Simulation summary

ordered ZnTe0.5Se0.5 (R3m) / r2SCAN and r2SCAN+rVV10 / largest Pockels coefficient: 3.75 pm/V / largest n3r: 72.8 pm/V / largest n3r over the permittivity along the field: 7.31 pm/V
C11H15ClN4O2 (P-1) / r2SCAN + SOC / valence spin splitting: 0.00 meV / valence spin splitting coefficient α: 0.00 eV Å / conduction spin splitting: 0.00 meV / conduction spin splitting coefficient α: 0.00 eV Å
Ag3V (Pm-3m) / PBEsol / energy of formation: 0.36 eV/atom
MgAg2ZrSe4 (I-4), on the lattice of MgAg2TiSe4 / PBEsol / hole mass (harmonic mean over directions): 0.943 m_e
HfGe2O6 (C2/c) / r2SCAN / mean electron mass: 0.56 m_e
V2PdAuS4 (P-3m1) / r2SCAN+SOC / volume: 16.3 Å³/atom
ScSn2TaO6 (Amm2) / PET-MAD-S 1.6+D3(BJ) (machine-learned potential) / bulk modulus: 107 GPa
1T-PtS2, hole-type charge carriers / r2SCAN + SOC (remark: The undoped crystal's own electrons and holes change the coefficient by 10 μV/K or more up to 10¹⁸ per cm³ at 600 K and up to 10¹⁹ at 900 K, and the second set's often at heavier doping and lower temperature too. Those values, of which some even have their sign reversed, hang on the gap, and on giving electrons and holes the same relaxation time. r2SCAN usually makes a gap too narrow. HSE06 gives these bands a gap of 1.30 eV) / highest power factor over relaxation time (300 K): 25 ×10¹⁰ W/(m K² s) / highest power factor over relaxation time (600 K): 58 ×10¹⁰ W/(m K² s) / highest power factor over relaxation time (900 K): 96 ×10¹⁰ W/(m K² s)
monoclinic Lu2WO6(001) grown on B3 AlSb(110) / r2SCAN+rVV10 with HSE06 band edges / valence offset (film less substrate): -4.12 eV / conduction offset (film less substrate): -0.93 eV
NiCuGe3O8 (Cm), -0.75% (100) biaxial strain / vdW-DF-C09 / net moment: 0.15 μB/atom
Ni2CoTa (I4/mmm) / r2SCAN + SOC / orbital moments (spins along c, Co): 0.078 μB / orbital moments (spins along c, Ni): 0.019 μB / orbital moments (spins along [1 −1 0], Co): 0.045 μB / orbital moments (spins along [1 −1 0], Ni): 0.015 μB
HfS2 (P6_3/mmc), interstitial Li atom, under the most favorable growth conditions for the defect / r2SCAN+rVV10 with HSE06 band edges / formation energy with Fermi level in mid gap: -0.71 eV
Mg2La3Sb3O14 (R-3m) / r2SCAN / energy above hull: 7 meV/atom / cohesive energy: 5.52 eV/atom / density: 6.08 g/cm³ / formation energy with spin-orbit coupling: -2.670 eV/atom
BaYAgTe3 (Cmcm), Sr substituting for Ba, 1 in 6 / HSE06 / theoretical widest gap near the Fermi level: 1.408 eV / theoretical gap between filled and empty levels: 1.408 eV
Ca5In2As6 (Pbam) / r2SCAN+rVV10 / band centre from the valence band top (filled shells, As 4p): -2.24 eV
Cr2YNa3S6 (C2/m) / r2SCAN / nearest neighbours (Cr–S): 2.47 Å / nearest neighbours (Y–S): 2.70 Å / nearest neighbours (Na–S): 2.73 Å
YS2 (P21/c), temperature: 300 / HSE06 / lattice thermal conductivity in its best direction at 300 K by the Boltzmann equation in HSE06: 3.04 W/(m K) / mean lattice thermal conductivity with one isotope of each element at 300 K by the Boltzmann equation in HSE06: 2.87 W/(m K) / share of the heat-carrying phonons' scattering that is by four-phonon collisions at 300 K by the Boltzmann equation in HSE06: 6.5 % / free path beyond which half of the heat is carried at 300 K by the Boltzmann equation in HSE06: 12.5 nm / lattice thermal conductivity along a at 300 K by the Boltzmann equation in HSE06: 2.71 W/(m K) / lattice thermal conductivity along b at 300 K by the Boltzmann equation in HSE06: 3.04 W/(m K)
ErAlF6 (Fm-3m) / HSE06 (remark: 4f levels left out) / theoretical band gap: 9.59 eV
MnNb4 (I4/m), +1% (001) biaxial strain / HSE06 / density of states within about 0.2 eV of the Fermi level: 0.733 states/eV per atom / energy relative to the unstrained cell: 2.570 meV/atom / mean in-plane stress, positive in tension: 2.582 GPa
Pb2K2O3 (I2_13) / r2SCAN+rVV10 / theoretical band gap: 1.88 eV
hexagonal Mg(10-10) deposited on cubic La(100) / r2SCAN+rVV10 / work of separation: 1.44 J/m² / shortest distance across: 3.27 Å / contact potential: 0.782 eV
GaPt3Si2 (P2_1/m) / r2SCAN / states at the Fermi level per eV per atom of its element (Pt 5d): 0.13 / states at the Fermi level per eV per atom of its element (Ga 4s): 0.060 / states at the Fermi level per eV per atom of its element (Ga 4p): 0.20 / states at the Fermi level per eV per atom of its element (Si 3p): 0.20
Cd2Rb2SSe2 (C2/m) / optB88-vdW / volume: 31.6 Å³/atom
Zn2Hf2C (R-3m) / r2SCAN (remark: metallic, and in good metals electrons carry most of the heat) / bulk over shear modulus: 1.83 / longitudinal sound speed: 4.30 km/s / transverse sound speed: 2.42 km/s / mean sound speed: 2.69 km/s / Debye temperature: 318 K / minimum lattice thermal conductivity: 0.80 W/(m K)
ordered Ba0.5Ca0.5N2 (C2) / r2SCAN / shear modulus: 27.6 GPa / Young's modulus: 71.1 GPa / Poisson ratio: 0.29 / density: 4.13 g/cm³ / hydrostatic bulk modulus: 54.8 GPa / universal anisotropy index: 1.2
BeZn3Se4 (P-43m), Be-site vacancy / r2SCAN with HSE06 band edges / transition level above valence band (-1/-2): 1.03 eV / transition level below conduction band (-1/-2): 1.96 eV
InYBa2Se5 (Cmc2_1) / phonons at Γ and the response to a field (r2SCAN) / static permittivity, as AMSET was given it: 13.2 / polar phonon's effective energy: 21 meV
Pd12NbLa3 (P4/mmm) / r2SCAN / elastic constant (C11): 206 GPa / elastic constant (C12): 98.3 GPa / elastic constant (C13): 99.6 GPa / elastic constant (C33): 198 GPa / elastic constant (C44): 57.5 GPa / elastic constant (C66): 63.1 GPa
Ag2WS4 (P-42m) / r2SCAN+rVV10 and r2SCAN / electron Frohlich coupling: 0.289 / electron polaron binding: 12 meV / electron polaron mass: 1.3 m_e / hole Frohlich coupling: 0.262 / hole polaron binding: 10 meV / hole polaron mass: 0.81 m_e
SnZn2Rh4Ge (P4/mmm) / r2SCAN / permittivity at 633 nm (ε1): 1.9 / permittivity at 633 nm (ε2): 15
Al3Ru4Ge (Pmmm) / r2SCAN / elastic constant (C11): 374 GPa / elastic constant (C12): 155 GPa / elastic constant (C13): 157 GPa / elastic constant (C22): 387 GPa / elastic constant (C23): 138 GPa / elastic constant (C33): 390 GPa
Si2N2O glass, native O interstitial, site-averaged, EF − E_VBM = 0, O2 molecules as the reservoir / HSE06 (remark: this method failed its lab check in oxides; a learned potential made the glass; the carrier often lies away from the defect) / formation energy (charge +1): -1.21 eV